First-principles data

Ru$_{2}$B$_{3}$ (space group P6$_{3}$/mmc), dilute limit of Sb doping by DFT (r2SCAN) (remark: it replaces B) → heat of solution ΔH$_{sol}$ at the solubility limit 5.64 eV, volume change of the host lattice 18.9 Å³ per solute atom
niobium monoarsenide (space group I4$_{1}$md), dilute limit of Mo doping by DFT (r2SCAN) (remark: it replaces Nb) → heat of solution ΔH$_{sol}$ at the solubility limit 0.19 eV, volume change of the host lattice -3.0 Å³ per solute atom
CoTiAs (space group Pnma), dilute limit of Al doping by DFT (r2SCAN) (remark: it replaces As) → heat of solution ΔH$_{sol}$ at the solubility limit 1.28 eV, volume change of the host lattice 2.1 Å³ per solute atom
MnScSi$_{2}$ (space group Pbam), dilute limit of P doping by DFT (r2SCAN) (remark: it replaces Si) → heat of solution ΔH$_{sol}$ at the solubility limit 0.64 eV, volume change of the host lattice -2.5 Å³ per solute atom
Nb3B3C (space group Cmcm), dilute Au solute by DFT (r2SCAN) (remark: it replaces Nb) → heat of solution ΔH$_{sol}$ at the solubility limit 3.08 eV, volume change of the host lattice 1.9 Å³ per solute atom
Ni$_{4}$MnEr (space group F-43m), dilute limit of Al doping by DFT (r2SCAN) (remark: it replaces Mn) → heat of solution ΔH$_{sol}$ at the solubility limit 0.34 eV, volume change of the host lattice -0.8 Å³ per solute atom
rock-salt hafnium mononitride, dilute limit of Sn doping by DFT (r2SCAN) (remark: it replaces Hf) → heat of solution ΔH$_{sol}$ at the solubility limit 5.28 eV, volume change of the host lattice 3.6 Å³ per solute atom
Ga$_{2}$Rh$_{2}$Sr (space group Fddd), dilute limit of Au doping by DFT (r2SCAN) (remark: it replaces Rh) → heat of solution ΔH$_{sol}$ at the solubility limit 0.63 eV, volume change of the host lattice 5.3 Å³ per solute atom